DFT results

monoclinic Ge<sub>6</sub>H<sub>22</sub>N<sub>2</sub>O<sub>6</sub>P<sub>2</sub> [P2<sub>1</sub>/c]
functional: rVV10
remark: without LO-TO splitting
highest phonon wavenumber at q = 0 (without LO–TO splitting): 3613 1/cm

Ca4MgAu [C2/c]
functional: DFT-r2SCAN
T<sub>vis</sub> of a 10 nm film: 56 %
width of the energy range where the principal components of Re ε differ in sign: 0.00 eV
average interband contribution to Im(ε) in the 800–2500 nm range: 34

orthorhombic TaRu [Cmmm]
functional: PBEsol+DMFT
maximum dynamically screened moment of a d shell in the paramagnetic state: 0.069 μ_B
maximum equal-time d-shell moment: 1.500 μ_B
mass enhancement factor: 1.067

orthorhombic Hf<sub>2</sub>Ir<sub>5</sub>Ga [Pbam]
functional: DFT-r2SCAN
unscreened free-electron (Drude) plasma energy: 2.44 eV
lowest principal unscreened plasma frequency: 2.17 eV
energy of the lowest plasmon mode: 15.23 eV
solar absorptance at zero transmittance: 46 %
T<sub>vis</sub> of a 10 nm film: 18 %
width of the energy range where the principal components of Re ε differ in sign: 0.00 eV

orthorhombic uranyl oxide (UO<sub>3</sub>) [Pnma]
functional: DFT-r2SCAN
net magnetic moment μ: 0.00 μB/atom

hexagonal CsAs<sub>4</sub>N<sub>3</sub>O<sub>6</sub> [P6/mmm], [1-100], [11-20] shear strain component = +5.4%
functional: mBJ
theoretical minimum direct energy gap: 4.164 eV

Sc2InAl3N6 [P-3m1], +1.6% biaxial strain in the (0001) plane
functional: DFT-r2SCAN
wavenumber of the lowest-lying optical phonon at the Brillouin zone centre (negative if imaginary): 94.60 1/cm
direction-averaged lattice contribution to the thermal conductivity at room temperature: 8.161 W/m-K
lattice thermal conductivity perpendicular to the c axis at room temperature: 8.873 W/m-K
lattice thermal conductivity κ<sub>L</sub> along c at room temperature: 6.736 W/m-K
average κ<sub>L</sub> at room temperature (isotopically pure): 8.164 W/m-K

LaAg3Ga [Cm]
functional: DFT-r2SCAN
λ at the reflectance dip: 440 nm
dip reflectance: 44 %